Formula & Symmetry & Functional & Remark & Result \\
\hline
Yb2Pt3 & Cmce & r2SCAN meta-GGA & - & total spin moment per formula unit 0.00 μB \\
UGeS & I4/mmm & LDA+SOC & another spin order may be lower & net magnetic moment 1.03 μB per formula unit \\
Na3LaO3 & Pm-3m & r²SCAN+rVV10 & - & magnetic moment per formula unit 0.00 μB \\
Nb2TeO7 & P21/c & r²SCAN+D4 & - & net moment 0.00 μB/formula unit \\
Ni3Zn3Ge4 & Im-3m & r2SCAN meta-GGA & - & net moment per formula unit 0.00 μB \\
Mg2BeN2 & I4/mmm & r²SCAN+rVV10 & - & magnetic moment per formula unit 0.00 μB \\
delafossite CuAlO2 & R-3m & HSE06 hybrid DFT & - & magnetic moment 0.00 μB per formula unit \\
Li2Ni3SbO8 & R-3m & DFT (PBEsol) & another spin order may be lower & net moment m per formula unit 3.00 μ_B \\